{"compound": "monoclinic Sn₂BiSb₃Te₈", "space_group": "Cm, monoclinic", "system": "Teᵢ (q = 0) center, 42-atom supercell, elemental reference states", "method": "HSE", "remark": "doubtful: it includes the strain energy of another functional's geometry", "formation energy E_f [eV]": 1.3}
{"compound": "monoclinic YFe₃Ge₂", "space_group": "C2/m, monoclinic", "method": "r²SCAN", "EFG V_zz (Y) [×10²¹ V/m²]": -1.72, "yttrium electric field gradient (EFG) asymmetry parameter": 0.08}
{"compound": "monoclinic C₁₀H₈O₆Pb", "space_group": "C2/c, monoclinic", "method": "r2SCAN+rVV10", "heat of formation [eV atom⁻¹]": -0.5}
{"compound": "tetragonal Au₂CuGa", "space_group": "P4/mmm, tetragonal", "method": "r²SCAN", "abs(C_Q) for Ga [MHz]": 6.62, "highest pure quadrupole resonance frequency of gallium [MHz]": 3.31}
{"compound": "tetragonal IrIn₂Ga", "space_group": "I4₁/amd, tetragonal", "method": "r²SCAN", "calculated band-gap energy [eV]": 0.4}
{"compound": "cubic GeAs₄Se₈", "space_group": "F4̄3m, cubic", "method": "HSE", "calculated direct band gap [eV]": 1.49}
{"compound": "antifluorite Na2S", "space_group": "Fm-3m", "method": "PBEsol, Reuss's bound at 300 K, on the crystal relaxed again in that", "bulk modulus B_0 [GPa]": 27, "expt.": "bulk modulus 49.4 GPa (antifluorite, isothermal, literature value used as model input)"}
{"compound": "hexagonal MoRu₇", "space_group": "P6̄m2, hexagonal", "system": "temperature: 600 K", "method": "r²SCAN", "remark": "metallic, and in good metals electrons carry most of the heat; by r2SCAN, their part is 56 W/(m K) at 300 K; the lattice part leaves out scattering by electrons, so may be too high", "phonon thermal conductivity along the a axis [W/(m K)]": 12, "LTC along the b-axis [W/(m K)]": 12, "κ_ph ∥ c [W/(m K)]": 18}